Formula & Space group & Theory & non-dissociative NH3 adsorption energy with the r2SCAN functional [eV] \\
\hline
TiCoBi (110) & F-43m & r²SCAN & -1.16 \\